Calculated properties

r2SCAN+rVV10 run on Zr2Pt3Se10 (C2/m), sheet, 2 layers finished: surface ionization energy = 5.58 eV
DFT-r2SCAN run on LuTc4Ge2 (Cmmm) finished: unscreened Drude plasma energy = 3.82 eV, minimum unscreened ħω_p over polarizations = 2.22 eV, lowest plasmon energy = 15.38 eV, total solar absorptance of an opaque surface = 46 %, luminous transmittance T_lum for a 10 nm thin film = 19 %, width of the hyperbolic region = 0.00 eV
r2SCAN+rVV10 run on La8GeSe3S4 (#166) finished: CIE L* = 56, CIE a* = 5, CIE 1976 b* coordinate = 4, chroma in the CIE L*a*b* colour space = 6
DFT-r2SCAN run on Ba2Au4ZnGa3 (#115) finished: principal EFG component V_zz at the Ba site = 2.53 ×10²¹ V/m², asymmetry parameter of the electric field gradient at Ba = 0.47, magnitude of e²qQ/h at the Ba site = 14.4 MHz, highest Ba NQR frequency = 7.48 MHz, principal EFG component V_zz at the Zn site = 4.81 ×10²¹ V/m², asymmetry parameter of the electric field gradient at Zn = 0.00
r2SCAN+rVV10 run on YMgAlSe4 (#74) finished: E_above_hull = 58 meV atom⁻¹, cohesive energy = 4.47 eV per atom, ρ_calc = 4.40 g/cm3
mTASK run on Nb3Mo2WC2N4 (Cm) finished: calculated band gap = 0.00 eV
r2SCAN shifted to the HSE06 gap run on Eu3AuO6 (#2) finished: n_∞ = 2.20, electronic dielectric constant = 4.82, index of refraction at 589 nm = 2.31, long-wavelength birefringence = 0.268, birefringence at 589 nm = 0.328, Abbe coefficient = 11
r2SCAN+rVV10 run on Ba10Au3I17 (#11), species: O2 finished: energy released on O2 uptake = 8.43 eV per molecule, O2 uptake by weight in the first reaction step = 0.6 %
r2SCAN on a learned potential's paths run on MgAl2 (I41/amd), Al migration by the vacancy mechanism, path: the easiest that leads in all three directions finished: migration energy for three-dimensional diffusion = 1.10 eV
DFT-r2SCAN run on InAl2N3 (#119), at p = 5 GPa finished: lowest ω_opt(Γ) (< 0 if imaginary) = 160.4 cm-1, lattice thermal conductivity at 300 K, averaged over x, y and z = 109.4 W/(m K), lattice thermal conductivity κ_⊥ (normal to c) at 300 K = 135.1 W/(m K), lattice thermal conductivity (κ_xx + κ_yy + κ_zz)/3 at 300 K with one isotope per element = 110.3 W/(m K)
r2SCAN+rVV10 run on Tl3Tb2YTe6 (#12) (remark: 4f levels left out) finished: E_above_hull = 0.0 meV atom⁻¹, ρ_calc = 7.24 g/cm3, SOC-corrected formation energy = -1.206 eV per atom
r2SCAN + spin-orbit coupling run on BaMg2Si2O7 (#15), mobile holes (h⁺) (remark: The holes are so heavy that they may hop rather than move in bands, which the calculation assumes) finished: maximum PF/τ at 300 K = 3.8 ×10¹⁰ W/(m K² s)
DFT-r2SCAN run on Sc5Ti3N8 (#166) finished: rigidity modulus = 187 GPa, Young's modulus of elasticity = 447 GPa, Poisson coefficient = 0.19, ρ_calc = 4.73 g/cm3, bulk modulus = 243 GPa, elastic anisotropy (universal index) = 0.00
DFT-r2SCAN run on SiSn (Fmmm), (001) surface, 21.9 Å film, hydrogen-capped finished: centre-to-centre vertical distance between the film's highest and lowest atoms other than hydrogen = 20.11 angstrom, closest contact distance among atoms other than hydrogen = 2.422 angstrom
DFT-r2SCAN run on Ba2Pd2Sn (#43), 119Sn Mössbauer spectroscopy finished: chemical isomer shift of tin relative to SnO2 or CaSnO3 = 1.71 mm/s, ΔE_Q(Sn) = 0.45 mm/s, principal EFG component V_zz at the Sn site = -5.39 ×10²¹ V/m², asymmetry parameter of the electric field gradient at Sn = 0.23
DFT-r2SCAN run on Zr6RuSb2 (#189) finished: Drude plasma frequency = 3.0 eV, v_F,rms = 0.28 ×10⁶ m/s, N(E_F) for both spins = 0.92 per eV per atom, electron–phonon mass-enhancement parameter λ = 0.95, transport EPC parameter = 1.05, median phonon energy weighted by α_tr²F(ω)/ω = 11 meV